1. LiTlSe2 (space group I-42d): hybrid DFT (HSE06) calculated least direct gap 1.64 eV
2. Li2Mg3As3 (space group I-4m2): DFT (r2SCAN) energy of formation -0.7 eV/atom
3. LaNiInGa (space group Cmmm): rSCAN (remark: doubtful: it includes the strain energy of another functional's geometry) energy of formation -0.6 eV/atom
4. A15 V3Ir (space group Pm-3n): DFT (r2SCAN) Fermi velocity 4.35 10⁵ m/s
5. 4H polytype of SiC containing 10^19.58 Al dopant atoms/cm³ after growth at 1950 °C in a 10^−1 bar hydrogen ambient with anion share 0.5: HSE06 defect energies in mass action (remark: hydrogen from H2 or its compound with the anion, whichever gives it the lower chemical potential) log10 of the holes per cm³ 18.40, log10 of the compensating charge per cm³ 16.37, supersaturation -0.281 eV
6. NaSnN (space group P63mc): DFT (r2SCAN) shear modulus 36.4 GPa, Young's modulus 90.8 GPa
7. lithium nitrate (space group R-3c), ε_biax = +2.4% in the (0001) plane: PBE+D4 calculated smallest direct gap 3.329 eV
8. SiO2: α-quartz with 1 Al, 1 C and 3 H added, and 2 Si removed, in charge state −1, structure c7435b: PBEsol energy from the start -0.09 eV